Calculated properties

Crystal & Symmetry & Functional & Result \\
\hline
Fe4Co2NiPd & Pmma & EAM (force field) & volume of the conventional unit cell (16 atoms) 191.3 Å³; volume per atom 11.96 Å³ \\
CuZnBi & F-43m & PBEsol & volume of the conventional unit cell (12 atoms) 236.8 Å³ \\
Ag2AlGaS2Te2 & C2 & HSE06 & volume of the conventional unit cell 414.2 Å³; number of formula units Z 2 \\
CuPt-type InGaAs2 & - & PET-OMat-S (machine-learned potential) & volume of the conventional unit cell (hexagonal axes, 12 atoms) 321.3 Å³ \\
Bi2Se2Te & C2/m & SevenNet-l3i5+D3(BJ) (machine-learned potential) & volume of the conventional unit cell (10 atoms) 302.0 Å³ \\
TcSi & P-6m2 & r2SCAN & volume of the conventional unit cell 27.94 Å³; number of atoms in the cell 2 \\
LiSrTlSn & R3m & r2SCAN & volume of the conventional unit cell (hexagonal axes) 342.6 Å³; number of atoms in the cell 12; volume per atom 28.55 Å³ \\
SrSnH6 & Fm-3m & r2SCAN & volume of the conventional unit cell (32 atoms) 600.4 Å³ \\
Ca2(O2)F2 & P-3m1 & r2SCAN+rVV10 & volume of the conventional unit cell (6 atoms) 80.94 Å³; volume per atom 13.49 Å³ \\
TaHfWC3 & I4mm & PBE & volume of the conventional unit cell (12 atoms) 135.9 Å³; volume per atom 11.33 Å³ \\
Ca3Au2Al9 & Immm & r2SCAN & volume of the conventional unit cell 555.8 Å³; number of formula units Z 2 \\
ZrMo3S8 & P-6m2 & PBE+D3(BJ) & volume of the conventional unit cell 218.7 Å³; number of formula units Z 1; volume per atom 18.23 Å³ \\